Calculated properties

Task: estimate the r2SCAN+rVV10 result for a Ni3Se2 (01-12)/tetragonal ZrO2 (001) junction, coincidence cell 4.
Answer: minimum interfacial distance 1.90 Å and interface dipole potential 0.0411 eV

Task: estimate the r2SCAN+rVV10 result for P-3m1 Ti2O(01-11) on P63mc InN(10-10).
Answer: minimum interfacial distance 1.85 Å and interface dipole potential -1.01 eV

Task: estimate the r2SCAN+rVV10 result for an orthorhombic BaTiO3 (100)/ScNiSb (100) junction.
Answer: minimum interfacial distance 1.82 Å

Q: What does r2SCAN+rVV10 give for Fm-3m Fe3Al(110) on Pnma GdScO3(001)?
A: The minimum interfacial distance is 1.92 Å and the interface dipole potential is 1.76 eV.